Simulation summary

## monoclinic KSbB2O6 in Cc, monoclinic
hybrid DFT (HSE06) results
ε_∞: 2.78
refr. index: 1.67
birefringence Δn: 0.089
sub-gap reflectivity R: 0.062
electronic polarizability: 10.9 Å³ per formula unit